Tb2CdTl3 (P3m1)
functional: PBEsol, quasi-harmonic to first order
mean linear thermal expansion at 300 K by PBEsol: 18.6 10⁻⁶/K
mean Grüneisen parameter at 300 K by PBEsol: 2.03
thermal pressure coefficient at 300 K by PBEsol: 3.30 MPa/K

Th4Os3 (I-43d)
functional: PBEsol, quasi-harmonic to first order
mean linear thermal expansion at 300 K by PBEsol: 8.5 10⁻⁶/K
mean linear thermal expansion from 300 to 1000 K by PBEsol: 8.6 10⁻⁶/K
mean Grüneisen parameter at 300 K by PBEsol: 1.72
thermal pressure coefficient at 300 K by PBEsol: 2.99 MPa/K

hexagonal SnYb₂ (P6₃/mmc, no. 194)
functional: PBEsol, quasi-harmonic to first order
mean linear thermal expansion at 300 K by PBEsol: 17.7 10⁻⁶/K
mean Grüneisen parameter at 300 K by PBEsol: 1.52
thermal pressure coefficient at 300 K by PBEsol: 2.37 MPa/K

cubic Ga₃Er (Pm3̄m, no. 221)
functional: PBEsol, quasi-harmonic to first order
mean linear thermal expansion at 300 K by PBEsol: 17.8 10⁻⁶/K
mean linear thermal expansion from 300 to 1000 K by PBEsol: 18.3 10⁻⁶/K
mean Grüneisen parameter at 300 K by PBEsol: 1.83
thermal pressure coefficient at 300 K by PBEsol: 4.07 MPa/K

hexagonal Be₃BaO₄ (P6̄2c, no. 190)
functional: PBEsol, quasi-harmonic to first order
mean linear thermal expansion at 300 K by PBEsol: 6.9 10⁻⁶/K
mean linear thermal expansion from 300 to 1000 K by PBEsol: 9.4 10⁻⁶/K
mean Grüneisen parameter at 300 K by PBEsol: 1.15

cubic BiHgNa (F4̄3m, no. 216)
functional: PBEsol, quasi-harmonic to first order
mean linear thermal expansion at 300 K by PBEsol: 22.9 10⁻⁶/K
mean Grüneisen parameter at 300 K by PBEsol: 1.71

filled skutterudite Ru₄YP₁₂
functional: PBEsol, quasi-harmonic to first order
mean linear thermal expansion at 300 K by PBEsol: 7.1 10⁻⁶/K
mean linear thermal expansion from 300 to 1000 K by PBEsol: 8.0 10⁻⁶/K
mean Grüneisen parameter at 300 K by PBEsol: 1.62
thermal pressure coefficient at 300 K by PBEsol: 3.76 MPa/K

tetragonal barium selenate (I4₁/a, no. 88)
functional: PBEsol, quasi-harmonic to first order
mean linear thermal expansion at 300 K by PBEsol: 13.4 10⁻⁶/K
mean linear thermal expansion from 300 to 1000 K by PBEsol: 14.4 10⁻⁶/K
mean Grüneisen parameter at 300 K by PBEsol: 1.25
thermal pressure coefficient at 300 K by PBEsol: 2.55 MPa/K

orthorhombic Pb₂Cd₂TbNa₃ (Fmm2, no. 42)
functional: PBEsol, quasi-harmonic to first order
mean linear thermal expansion at 300 K by PBEsol: 24.9 10⁻⁶/K
mean Grüneisen parameter at 300 K by PBEsol: 1.61
thermal pressure coefficient at 300 K by PBEsol: 2.56 MPa/K

cubic OsTa₃ (Pm3̄n, no. 223)
functional: PBEsol, quasi-harmonic to first order
mean linear thermal expansion at 300 K by PBEsol: 5.3 10⁻⁶/K
mean linear thermal expansion from 300 to 1000 K by PBEsol: 5.5 10⁻⁶/K
mean Grüneisen parameter at 300 K by PBEsol: 1.72